| compound | space group | method | result |
|---|---|---|---|
| Cu2SnBr6 | #148 | r2SCAN+rVV10 | cell volume V (hexagonal axes) 727.9 Å³; number of atoms in the cell 27 |
| UNb3 | #166 | r²SCAN | unit cell volume (hexagonal axes) 450.5 Å³; number of formula units Z 6; volume per atom 18.77 Å³ |
| K3BaNb2Mo2O12 | #43 | r²SCAN | unit cell volume 2034 Å³; number of formula units Z 8; volume per atom 12.71 Å³ |
| FrCsRhF5 | #47 | GGA-PBEsol | unit cell volume 175.6 Å³; number of formula units Z 1 |
| VInO3 | #161 | GGA-PBEsol | unit-cell volume (hexagonal axes) 332.0 Å³; number of atoms in the cell 30; volume per atom 11.07 Å³ |
| Cu2PbZrTe4 | #6 | GGA-PBEsol | unit-cell volume (Z = 1) 211.5 Å³ |
| Sb4S3 | #166 | BEEF-vdW | unit cell volume (hexagonal axes) 592.5 Å³; number of atoms in the cell 21 |
| Mo9O26Cl2 | Cm | r2SCAN+rVV10 | unit cell volume (370 atoms) 5328 Å³; volume per atom 14.40 Å³ |
| C3F3BrN2S3 | #11 | HSE06+D3(BJ) | unit cell volume 445.8 Å³; number of atoms in the cell 24 |
| Hf3TiNi4Ge4 | #121 | r²SCAN | volume of the conventional unit cell (24 atoms) 384.7 Å³; volume per atom 16.03 Å³ |
| Zr2Ge2SeS | #99 | LDA | unit cell volume 106.0 Å³; number of formula units Z 1 |
| NiAl4 | I4/m | EAM (force field) | volume of the unit cell 142.1 Å³; number of formula units Z 2 |
| Al2O2ClF | #11 | r2SCAN+rVV10 | cell volume V 156.6 Å³; number of formula units Z 2 |
| LiPbBiF8 | #82 | r²SCAN | unit cell volume (22 atoms) 299.0 Å³; volume per atom 13.59 Å³ |
| wurtzite GaSb | P63mc | PET-OMAD-S (machine-learned potential) | unit cell volume 114.0 Å³; number of atoms in the cell 4; volume per atom 28.49 Å³ |
| InAlSeS | #15 | r²SCAN | unit-cell volume (64 atoms) 1755 Å³ |
| Ga2IBr | C2/m | optPBE-vdW | unit cell volume 585.0 Å³; number of formula units Z 4 |
| Zr5Sn2Si | Cmcm | r²SCAN | unit cell volume (Z = 4) 691.5 Å³ |
| ScOF | Pbca | r2SCAN+rVV10 | unit cell volume 272.4 Å³; number of formula units Z 8; volume per atom 11.35 Å³ |
| Cu(BF4)F2 | #14 | r2SCAN+rVV10 | unit cell volume 341.4 Å³; number of formula units Z 4 |
| Hf3Ir | #223 | PET-MAD-S 1.6 (machine-learned potential) | cell volume V (8 atoms) 153.3 Å³ |
| Sr4Fe3SnO12 | #204 | GGA-PBE | unit cell volume (Z = 2) 491.2 Å³ |
| Li2TiF6 | #162 | r²SCAN | unit cell volume (9 atoms) 90.44 Å³ |
| TiSTe | #156 | r2SCAN+D3(BJ) | cell volume V (Z = 3) 210.2 Å³ |
| Ti2SnGeO8 | Cmmm | PET-OMAD-S (machine-learned potential) | unit cell volume 253.4 Å³; number of formula units Z 2 |
| D-type Er2S3 | - | r2SCAN+D4 | unit cell volume (30 atoms) 686.1 Å³ |
| Tl2CuTaTe4 | C2/c | r2SCAN+rVV10 | unit cell volume 1037 Å³; number of atoms in the cell 32 |
| Ti3Se2 | #139 | rVV10 | cell volume V 192.2 Å³; number of formula units Z 2 |
| CdZn4Te5 | R-3m | PET-OMAD-S (machine-learned potential) | unit-cell volume (hexagonal axes) 704.4 Å³; number of formula units Z 3 |
| HgCdTe2 | #26 | r²SCAN | unit-cell volume 283.3 Å³; number of formula units Z 2 |
| Y4GaSb | #166 | GGA-PBEsol | unit cell volume (hexagonal axes) 515.1 Å³; number of formula units Z 3; volume per atom 28.62 Å³ |
| TlSc2F7 | #65 | r2SCAN+rVV10 | cell volume V (20 atoms) 283.0 Å³ |